| Formula | Space group | Case | observed | Method | Surface ionization energy [eV] |
|---|---|---|---|---|---|
| betaI-lithium cobalt silicate (210) surface | - | terminated by 2 Li, with 2 O beneath, from the bulk band edges | - | r2SCAN+U | 5.37 |
| BiRhZr (100) surface | F-43m | terminated by a half layer of Rh, with ZrBi beneath, from the bulk band edges | - | r2SCAN | 4.17 |
| GeRb2S3 (20-1) surface | C2/m | Rb-terminated, with S beneath, from the bulk band edges | - | r2SCAN+rVV10 | 4.66 |
| YPSe3S | P-1 | (011) surface, ending in Se over S, from the bulk band edges | - | HSE06 | 6.37 |
| Ag2HgGeTe2Se2 | C2 | (001) surface, ending in half a plane of Hg over Te, from the bulk band edges | - | r2SCAN+rVV10 | 5.02 |
| CsCN5 | P21/c | (011) surface, ending in N over CsN, from the bulk band edges | - | r2SCAN | 5.99 |
| Ge2TeSe | P21/m | (100) surface | - | r2SCAN | 4.50 |
| Ba3BiRuIrO9 | Cc | (110) surface, ending in half a plane of Ba2Bi2 over O and 2 O, from the bulk band edges | - | HSE06 | 3.76 |
| InIr2Nb2Sb (101) surface | I-42d | terminated by a half layer of Ir, with NbSb beneath, from the bulk band edges | - | r2SCAN | 4.37 |
| HgS (mercuric sulfide) | Pmmn | (100) slab, film 6.3 angstroms in thickness | HgS (phase not stated): surface ionisation energy 5.9 eV (photoelectric threshold) | HSE06 | 6.34 |
| La3MnO3PTe (105) surface | P4/nmm | - | - | r2SCAN | 3.54 |
| rhombohedral K2O3Sn2 (01-12) surface | - | Sn2O2-terminated, with K2O beneath, from the bulk band edges | - | r2SCAN | 3.58 |